Computed values

HSE06 hybrid DFT gives MgOHF(100) surface (#62) (F-terminated, with Mg beneath, from the bulk band edges) a surface ionization potential (IP) of 8.39 eV.
PBEsol+D3(BJ) gives a (11-20) film of HgZn2S3 (about 8 Å thick (on the ordered crystal's own axes), with Te for the outermost S) an ionization potential (IP) of 5.56 eV.
r2SCAN meta-GGA gives AlIrTiMg(111) surface (#216) (terminated by a half layer of Mg, with Al beneath, from the bulk band edges) a surface ionization potential (IP) of 3.39 eV.
r2SCAN+rVV10 gives Hf3Cu2Tl2Se8(100) surface (#12) (Se-terminated, with Tl beneath, from the bulk band edges) a surface ionization potential (IP) of 5.42 eV.
r2SCAN+D4 predicts that tetragonal BiLaOS2(001) surface has a surface ionization potential (IP) of 5.31 eV.
HSE06 hybrid DFT gives La2Si3O9(10-11) surface (#176) (SiO-terminated, with O beneath, from the bulk band edges) a surface ionization potential (IP) of 7.46 eV.
DFT (PBEsol) gives ordered Mg0.2Cd0.8Se(010) surface (#8) (film 8.6 angstroms in thickness) a surface ionization potential (IP) of 5.84 eV.
r2SCAN meta-GGA predicts that the (001) surface of X2-Y2SiO5 (C2/c) (ending in Y over O and O, from the bulk band edges) has a surface ionization potential (IP) of 5.87 eV.
r2SCAN+rVV10 predicts that Ba4Si3Br2(100) surface (#14) (Br-terminated, with Br and Ba beneath, from the bulk band edges) has a surface ionization potential (IP) of 3.84 eV.
HSE06 hybrid DFT predicts that BiInPd2Hf2(001) surface (#122) (terminated by 2 Pd, with Hf2InBi beneath, from the bulk band edges) has a surface ionization potential (IP) of 4.13 eV.
r2SCAN meta-GGA predicts that double perovskite IrCaBa2O6(100) surface (O-terminated, with 2 Ba beneath, from the bulk band edges) has a surface ionization potential (IP) of 3.96 eV.
r2SCAN meta-GGA predicts that α-B(10-11) surface (#166) (B-terminated, with B and 2 B beneath, from the bulk band edges) has a surface ionization potential (IP) of 4.95 eV.
r2SCAN meta-GGA gives TiSr2BaO5(001) surface (#71) (Sr-terminated, with 2 O beneath, from the bulk band edges) a surface ionization potential (IP) of 2.13 eV.
HSE06 hybrid DFT gives the (110) surface of Ba2MgSi2O7 (C2/c) (ending in O over O and Si, from the bulk band edges) a surface ionization potential (IP) of 7.21 eV.
r2SCAN meta-GGA gives IrNa2K2O4(10-2) surface (#14) (K-terminated, with Na beneath, from the bulk band edges) a surface ionization potential (IP) of 2.63 eV.
r2SCAN meta-GGA gives SrBa2O3(103) surface (#70) (SrBa2O3-terminated, with SrBa2O3 beneath, from the bulk band edges) a surface ionization potential (IP) of 3.48 eV.
r2SCAN+rVV10 gives the (001) surface of C12H14O16Zn3 (P-1) (ending in HO over O, from the bulk band edges) a surface ionization potential (IP) of 7.00 eV.
HSE06 hybrid DFT gives SnSO4(011) surface (#2) (Sn-terminated, with 2 O beneath, from the bulk band edges) a surface ionization potential (IP) of 5.47 eV.
HISS predicts that a sheet of La2SeF2Cl2 (R-3m) (1 layer) has a surface ionization potential (IP) of 7.71 eV.
r2SCAN+rVV10 gives GaAgTeSe(110) surface (#9) (Ag-terminated, with Te and Ag beneath, from the bulk band edges) a surface ionization potential (IP) of 5.04 eV.
r2SCAN+U predicts that NiAs2O6(0001) surface (#162) (terminated by a half layer of Ni, with 3 O beneath, from the bulk band edges) has a surface ionization potential (IP) of 6.95 eV.
r2SCAN+rVV10 predicts that the (10-10) surface of Na6MgO4 (P63mc) has a surface ionization potential (IP) of 3.03 eV.
r2SCAN meta-GGA predicts that BeGeAsP(001) surface (#9) (terminated by a half layer of AsP, with BeGe beneath, from the bulk band edges) has a surface ionization potential (IP) of 5.44 eV.
HSE06 hybrid DFT gives the (100) surface of LiBeAs (P4/nmm) (ending in LiBeAs over LiBeAs, from the bulk band edges) a surface ionization potential (IP) of 4.60 eV.
r2SCAN+SOC predicts that Tl2FrCl3(100) surface (#139) (film 9.4 angstroms in thickness) has a surface ionization potential (IP) of 5.65 eV.
r2SCAN meta-GGA gives Mn3ZnO7(0001) surface (#148) a surface ionization potential (IP) of 7.20 eV.
r2SCAN meta-GGA gives MgTi2P3O12(11-26) surface (#167) (terminated by O (out of 4 O), with 2 O, O (out of P2O), 2 Ti, PO3, a half layer of Mg, 2 P (out of P2O), 3 O (out of 4 O) and O beneath, from the bulk band edges) a surface ionization potential (IP) of 4.90 eV.
HSE06 hybrid DFT predicts that dolomite-type MgSnB2O6(10-14) surface (terminated by 2 O, with MgSnB2O2 beneath, from the bulk band edges) has a surface ionization potential (IP) of 9.05 eV.
sX-LDA gives a nanosheet of SnAt2 (two monolayers stacked with a 180° twist, astatine above tin) an ionization potential (IP) of 6.08 eV.
r2SCAN meta-GGA gives the (21-30) surface of wurtzite AlP (P63mc) (ending in AlP over AlP, from the bulk band edges) a surface ionization potential (IP) of 5.84 eV.
r2SCAN meta-GGA gives swedenborgite Be4NaSbO7(0001) surface (Be-terminated, with NaO3 beneath, from the bulk band edges) a surface ionization potential (IP) of 6.44 eV.
HSE06 hybrid DFT predicts that Nb4SnBa6O18(10-17) surface (#166) (terminated by a half layer of O, with NbO2, 2 O and Nb beneath, from the bulk band edges) has a surface ionization potential (IP) of 6.36 eV.